Simulation summary

[r²SCAN] Ga5PtRu4 in P4/mmm, No. 123: Ru 4d contribution to N(EF) in states per eV per Ru atom = 1.24, Pt 5d contribution to N(EF) in states per eV per Pt atom = 0.31, Ga 4s contribution to N(EF) in states per eV per Ga atom = 0.029, Ga 4p contribution to N(EF) in states per eV per Ga atom = 0.13
[MS-PBEl] La2Ru2GeSi in P4mm, at 8 GPa: V/N = 19.8 A^3/atom
[r²SCAN] SrPd in Pnma: electronic density of states at the Fermi level N(EF) = 0.17 per eV per atom
[HSE06] gallium mononitride, (110)-oriented slab, slab thickness of about 8 Å: calculated band gap = 0.24 eV
[r²SCAN] amorphous Al2O3, Se on Al's site, mean over sites (remark: the same calculation in HSE06 failed its lab check; a learned potential made the glass): (3+/2+) CTL above the VBM = -0.83 eV, (2+/1+) CTL above the VBM = -0.51 eV, (1+/0) CTL above the VBM = 1.97 eV, (3+/1+) CTL above the VBM = -0.67 eV
[r²SCAN] Zn2As2O7 in Fdd2: formation energy from the elements = -1.48 eV/atom
[r²SCAN] MgRh2Si in Cmcm, No. 63, V(Rh)^{×} center, calculated in a cell of 24 atoms: density of states within about 0.4 eV of the Fermi energy = 0.467 states/eV per atom
[HSE06] BeH3Li in C2, No. 5: calculated min. direct gap = 6.25 eV
[SG4] Ag8Sb in I4/mmm, No. 139, (100) face, 17.4 Å thick layer (remark: doubtful: it includes the strain energy of another functional's geometry): E_surf = 1.07 J/m^2
[r²SCAN] Cd on InGaAs2(001): γ_int = 0.562 J/m^2
[r2SCAN+D3(BJ)] tetragonal scheelite BiVO4 in I41/a, -1% uniaxial strain along [001]: E_strain = 0.519 meV atom⁻¹, stress along the uniaxial loading direction (positive for tension) = -1.330 GPa
[r²SCAN] CuPd6V in P4/mmm, No. 123: formation energy from the elements = -0.19 eV/atom